Simulation summary

Pd7InP2Te2 (I4/mmm); DFT (r2SCAN); mean atoms-in-molecules (AIM) charge on Pd: -0.17 e; mean atoms-in-molecules (AIM) charge on In: 0.80 e; mean atoms-in-molecules (AIM) charge on P: 0.08 e; mean atoms-in-molecules (AIM) charge on Te: 0.11 e
Sr2Nb5O9 (001) [P4/mmm] deposited on BeSe (100) [F-43m]; r²SCAN+rVV10; minimum atom–atom distance between film and substrate: 1.58 Å; interfacial dipole energy: -2.06 eV
AgGaSe2O8 (C2/m), -3% biaxial strain in the (001) plane; HSEsol; calculated Eg: 3.5 eV
ordered Hf0.75Zr0.25O2 (P1, No. 1); DFT (r2SCAN); O rms displacement from equilibrium along a, ⟨u_a²⟩^(1/2), at 298 K: 0.068 Å; u_rms(O) along b at 298 K: 0.071 Å; 298 K rms displacement ⟨u_c²⟩^(1/2) of oxygen atoms: 0.067 Å
Mg2CdSeS2 (Cmc2_1, No. 36), cadmium monovacancy; r²SCAN+rVV10 with HSE06 band edges; zero-phonon line for electron capture in charge state -1: 1.76 eV; reorganisation energy λ for electron capture by a centre of charge -1: 0.41 eV; mean phonon energy ħω for electron capture at q = -1: 32 meV; lower bound on the HR factor for electron capture at charge -1: 12.7; classical NMP barrier (e⁻ capture, initial charge state -1): 1.13 eV; photoluminescence peak energy for radiative recombination of a conduction-band electron with the defect in charge state -1: 1.35 eV
Cu5Al (Cmmm, No. 65); DFT (r2SCAN); imaginary part of the interband dielectric function at 3 eV: 11; imaginary part of the interband dielectric function at 5 eV: 6.3
cubic MnTi2O4; DFT (r2SCAN); largest site-resolved magnetic moment: 3.86 μ_B; magnetization: 0.45 T; Fermi-level spin polarization magnitude: 93 %; energetic preference for ferromagnetism over the lowest-lying alternative ordering: 4 meV per magnetic atom
La2Pd6Ge (C2/m, No. 12); DFT (r2SCAN); absorption cross section per unit volume of a small sphere in water from 400 to 700 nm: 16 μm²/μm³; absorption cross section per unit volume of a small sphere in water from 700 to 1350 nm: 5.4 μm²/μm³
SrCa(CO3)2 (Pmc2_1, No. 26); hybrid DFT (HSE06); high-frequency dielectric constant: 2.61; refr. index: 1.62; Δn: 0.129; reflectivity below the band gap: 0.055; αel: 10.3 Å³ per formula unit
Na2PaSnSe4 (P2/m, No. 10); r²SCAN+rVV10; EFG tensor eigenvalue Vzz for Sn: 1.73 ×10²¹ V/m²; (Vxx − Vyy)/Vzz at the Sn site: 0.28
K6Na2MnW6O24·12H2O (R-3m, No. 166); r²SCAN+U; Mn-projected spin moment magnitude from a calculation with spin-orbit coupling: 2.74 μ_B; total spin magnetization with SOC: 3.00 μB per formula unit
Fr2KGa3F12 (R-3m); r²SCAN + spin-orbit coupling; spin splitting ΔEVB: 0.00 meV; valence-band spin-splitting strength αv: 0.00 eV Å; conduction-band spin splitting Δc: 0.00 meV; spin-splitting coefficient αCB: 0.00 eV Å
KNiH9C2O10 (P-1, No. 2); r²SCAN+U; calculated Eg: 4.5 eV
YNi2GaSi (P4/nmm, No. 129); DFT (r2SCAN); mean atomic volume: 15 Å^3/atom
LiGaO2 (Pna2_1, No. 33); vdW-DF-cx; bulk modulus B0: 89 GPa
Y3PtAg2In3 (P-62m); DFT (r2SCAN); imaginary part of the interband dielectric function at 0.5 eV: 31; imaginary part of the interband dielectric function at 0.75 eV: 41; imaginary part of the interband dielectric function at 1 eV: 27; imaginary part of the interband dielectric function at 1.25 eV: 21; imaginary part of the interband dielectric function at 1.5 eV: 21; imaginary part of the interband dielectric function at 2 eV: 18
Mo6AlPt (P-4m2), 2 + 2 superlattice; DFT-PBEsol; calculated Eg: 0.0 eV
C7H5NO5 (P-1, No. 2); vdW-DF-cx; electron effective mass: 3.87 m₀
Zr3Au2In (P4/mmm, No. 123), neutral zirconium monovacancy (next to 4 Au, 4 In and 4 Zr), 24-atom host supercell, chemical potentials taken from the elemental phases; DFT-PBEsol (remark: doubtful); formation energy: 2.2 eV
MoAl5 (P6_322, No. 182); HSE06 + spin-orbit coupling; intrinsic σ/τ at 300 K: 330 ×10¹⁸ per Ω m s; intrinsic σ/τ at 600 K: 330 ×10¹⁸ per Ω m s; intrinsic σ/τ at 900 K: 330 ×10¹⁸ per Ω m s
Nb5RuPt4 (P4/mmm, No. 123); DFT (r2SCAN); width of the energy range where the principal components of Re ε differ in sign: 0.00 eV; average imaginary part of the interband relative permittivity (800–2500 nm): 48
Zr6CoBi2 (P-62m), (11-20) surface, no spin; DFT (r2SCAN); surface energy γ: 1.4 J m-2
IrGa2 (Cmcm, No. 63); DFT (r2SCAN); wavelength of the reflectance dip: 520 nm; reflectance at the dip minimum: 41 %
Sc4Ir2CuZn (R-3m, No. 166); DFT (r2SCAN); mean atomic volume: 17 Å^3/atom
Lu4N2TeSSe (Cm, No. 8); DFT (r2SCAN); εs: 16
antifluorite Rb2Se(331), top layer Rb, then Se, from the bulk band edges; r²SCAN+rVV10; surface EA: 1.5 eV
KIrTeO6 (Imma, No. 74); DFT (r2SCAN); separation of the two highest valence bands in the VBM spin channel: 0.06 eV
La4PtAu (P2_1/m, No. 11); DFT (r2SCAN); calculated Eg: 0.0 eV
Na6CdBr6Cl2 (Fm-3m, No. 225); r²SCAN+rVV10; ΔE(VB1–VB2): 0.00 eV
Y5As3 (P6_3/mcm, No. 193); r²SCAN+D3(BJ)+SOC; density of electronic states g(E) within roughly 0.4 eV on either side of the Fermi level: 0.665 states/eV per atom
1T-PtS2 (P-3m1), +2.25% shear strain between [1-100] and [0001]; GFN1-xTB (tight binding); strain-induced change in total energy: -57.68 meV atom⁻¹; tangential stress: 2.265 GPa
SrSnHgO2I2 (Cm, No. 8); DFT-PBEsol; lowest Γ-point phonon frequency excluding acoustic modes (imaginary reported as negative): 38.15 cm⁻¹; direction-averaged optical dielectric constant: 6.291; static refractive index n(0) averaged over directions: 2.508